Simulation summary

crystal & space group & method & net moment [μB per formula unit] \\
\hline
Al12 Fe1 Ni1 & Amm2, no. 38 & r2SCAN & 0.15 \\